DFT results

According to r2SCAN, tetragonal In<sub>2</sub>TeSe in #123 has a volume of the conventional unit cell of 104.7 Å³ and a number of formula units Z of 1.